[r2SCAN + spin-orbit coupling] cubic perovskite RbHgF3: r2SCAN-calculated gap including spin-orbit effects = 1.01 eV
[r2SCAN+rVV10 with HSE06 band edges] hexagonal Pd2Ge(10-11)/cubic Na2S(110) contact (remark: this method failed a lab check: a barrier's change between two metals on one substrate): n-SBH = 1.20 eV, p-SBH = 2.39 eV
[r2SCAN+rVV10] P21/m MoTe2(001) on Pm-3m ScAl3(100): work of separation (WoS) = 0.797 J m-2, smallest cross-interface atomic separation = 2.80 Å, interfacial contact potential = 0.807 eV
[HSE06 hybrid DFT] Al2GeTe (I-42d): theoretical minimum direct band gap = 1.63 eV
[r2SCAN+U] Mg2CrTaO6 (P21/m): net spin moment = 0.00 μB/atom
[r2SCAN with HSE06 band edges] RhAs2 (rhodium diarsenide) (P21/c), vacancy on the As sublattice (VAs), 4e site (0.34, 0.63, 0.13): number of unpaired electrons per defect of charge 0 = 1
[r2SCAN meta-GGA] Fe2Al3 (I4/mmm): 3d-projected local density of states at the Fermi level per eV per iron atom = 0.98, 3p-projected local density of states at the Fermi level per eV per aluminum atom = 0.17
[r2SCAN meta-GGA] Ca2Ag2In (Immm): absorptive part of the interband relative permittivity at 0.5 eV = 55, absorptive part of the interband relative permittivity at 0.75 eV = 66, absorptive part of the interband relative permittivity at 1 eV = 41, absorptive part of the interband relative permittivity at 1.25 eV = 41, absorptive part of the interband relative permittivity at 1.5 eV = 20, absorptive part of the interband relative permittivity at 2 eV = 8.8
[r2SCAN + spin-orbit coupling] SbSe (Imm2), mobile electrons (remark: The undoped crystal's own electrons and holes change the coefficient by 10 μV/K or more up to 10¹⁹ per cm³ at 300 K, up to 10²⁰ at 600 K and up to 10²⁰ at 900 K, and the second set's often at heavier doping and lower temperature too. Those values, of which some even have their sign reversed, hang on the overlap, and on giving electrons and holes the same relaxation time. r2SCAN can close a real gap. HSE06 gives these bands a gap of 0.02 eV): peak τ-scaled power factor σS²/τ at room temperature under the constraint abs(S) ≥ 100 μV K⁻¹ = 15 ×10¹⁰ W/(m K² s)
[r2SCAN+U+rVV10] BiTi2O5 (P21/m): density = 6.02 g/cm^3, formation energy ΔE_cp relative to the most competing phases = 61 meV per atom, DOS at E_F = 0.06 per eV per atom
[r2SCAN meta-GGA] VRu2Rh (P4/mmm), 99Ru Mössbauer spectrum: Ru isomer shift relative to Ru metal = 0.06 mm/s, nuclear quadrupole coupling constant of ruthenium = -0.08 mm/s, electric field gradient V_zz at Ru = -1.08 ×10²¹ V/m², EFG asymmetry parameter η at the Ru site = 0.77
[r2SCAN+rVV10] Cr(110) on a Ta2O5(111) substrate (remark: this method failed a lab check: a work of adhesion's change between two substrates): interfacial cleavage energy = 1.86 J m-2, min(W_sep, 2γ_metal) = 1.86 J m-2, contact angle = 114 deg
[GW (G0W0@r2SCAN)] CsPbGeO3F (P-6m2): theoretical E_g^dir = 4.777 eV
[r2SCAN+rVV10] In2TeO6 (P321), neutral O vacancy, O-rich: defect formation enthalpy ΔH_f = 3.31 eV
[r2SCAN meta-GGA] LaCuZn4 (P-6m2): shortest Cu–Zn distance = 2.60 Å, closest Zn–Zn contact distance = 2.63 Å, shortest La–Cu distance = 3.08 Å
[HSE06 hybrid DFT] Y2Ni4Ga3Si (P-4m2), neutral vacancy on the Y sublattice (VY), 30-atom host supercell, chemical potentials taken from the elemental phases (remark: doubtful: it includes the strain energy of another functional's geometry): defect formation enthalpy ΔH_f = 4.49 eV
[r2SCAN + spin-orbit coupling] RhAsTe (P213), valence-band holes (remark: The undoped crystal's own electrons and holes change the coefficient by 10 μV/K or more up to 10¹⁸ per cm³ at 600 K and up to 10¹⁹ at 900 K, and the second set's often at heavier doping and lower temperature too. Those values hang on the gap, and on giving electrons and holes the same relaxation time. r2SCAN usually makes a gap too narrow. HSE06 gives these bands a gap of 0.96 eV): Seebeck coefficient at 900 K and a carrier concentration of 1e+18 cm⁻³ = 225 μV/K, Seebeck coefficient at 900 K and a carrier concentration of 1e+19 cm⁻³ = 373 μV/K, Seebeck coefficient at 900 K and a carrier concentration of 1e+20 cm⁻³ = 306 μV/K, Seebeck coefficient at 900 K and a carrier concentration of 1e+21 cm⁻³ = 134 μV/K
[r2SCAN meta-GGA] Na2Nb2MoS6 (R32): shortest Mo–S distance = 2.45 Å, shortest Nb–S distance = 2.47 Å, shortest Na–S distance = 2.84 Å
[r2SCAN meta-GGA] zinc blende cadmium telluride: Cd rms displacement ⟨u²⟩^(1/2) per Cartesian component at 0 K = 5.0 pm, Cd rms displacement ⟨u²⟩^(1/2) per Cartesian component at room temperature = 17.0 pm, Te rms displacement ⟨u²⟩^(1/2) per Cartesian component at 0 K = 4.4 pm, Te rms displacement ⟨u²⟩^(1/2) per Cartesian component at room temperature = 14.9 pm
[r2SCAN meta-GGA] YAg2SbS4 (P2/m): convex hull distance ΔE_hull = 53 meV per atom, energy of cohesion = 3.89 eV/atom, density = 5.39 g/cm^3, formation energy with SOC = -0.856 eV/atom
[r2SCAN+rVV10] Rb2CuMgAlTe4 (C222): density = 4.61 g/cm^3, energy of cohesion = 3.26 eV/atom
[LDA (VWN)] MgPb2SnTe3S (Pm) (remark: doubtful: it includes the strain energy of another functional's geometry): MgPb2SnTe4–MgPb2SnS4 mixing energy (P2/m endmembers as reference) = 29.47 meV per atom
[DFT (PBEsol)] VRuIrGa (F-43m), under an applied pressure of 1.5 GPa: frequency of the lowest Γ-point optical mode (negative values denote imaginary frequencies) = 180.8 1/cm
[r2SCAN+rVV10 shifted to the HSE06 gap] C12H24Cl2CuN4O18Sr2 (P-1): photon energy hν at the 1 per micron onset of direct absorption = 4.27 eV, theoretical onset energy in excess of the band gap E_g = 0.61 eV, photon energy hν at the 10 per micron onset of direct absorption = 4.70 eV, direct optical absorption coefficient α at λ = 589 nm = 0.00 per μm, ideal solar cell efficiency for a 0.5 μm thick absorber with direct absorption only = 0.0 %
[r2SCAN meta-GGA] WMoCr (I4mm): unscreened Drude plasma frequency ħω_p = 5.10 eV, lowest-energy plasmon = 10.81 eV, solar absorptance of an opaque sample = 35 %, T_lum (film thickness 10 nm) = 13 %, hyperbolic bandwidth = 0.00 eV, interband ε_2 averaged over 800–2500 nm = 66
[r2SCAN+U+rVV10] CsTiCl3 (cesium titanium trichloride) (C2/m): first moment of the normalized phonon density of states = 149 1/cm, Debye characteristic temperature from the first moment of the phonon spectrum = 285 K, width of the widest forbidden frequency range between phonon bands = 0 1/cm, zero-point energy correction = 27.7 meV per atom, constant-volume specific heat (Cv, 298 K) = 0.411 J g⁻¹ K⁻¹
[HSE06 hybrid DFT] Na4RuH6 (R-3c), Ru-site Rh (RhRu), 1 of 4 replaced: theoretical width of the largest electronic gap close to E_F = 2.761 eV, theoretical energy of the lowest unoccupied state relative to the highest occupied state = 0.000 eV
[r2SCAN+rVV10] film of tetragonal Zr3GeO8(001) on rhombohedral BaGeF6(10-10): work of separation (WoS) = 0.53 J m-2, smallest cross-interface atomic separation = 2.39 Å, interfacial dipole = 0.48 eV
[r2SCAN meta-GGA] Mg3ZnGa4 (P-1), neutral Zn antisite on the Ga site (ZnGa), 32-atom supercell: average outward displacement of the defect's nearest neighbors = 0.024 Å, largest host-atom relaxation distance = 0.326 Å
[DFT-LDA] CdCl2-type cobalt(II) chloride, 2D sheet, number of layers: 2: net spin moment = 1.00 μB/atom
[HSE06 + spin-orbit coupling] CaCuScTe2Se (Cmcm): Seebeck coefficient along a at zero doping and T = 900 K = -31 μV/K, intrinsic S_bb(600 K) = 95 μV/K, intrinsic S_bb(900 K) = 121 μV/K, undoped c-axis Seebeck coefficient at 600 K = 172 μV/K, undoped c-axis Seebeck coefficient at 900 K = 113 μV/K
[r2SCAN meta-GGA] BiIn2O3F3(001) surface (P-1): surface ionization energy = 4.93 eV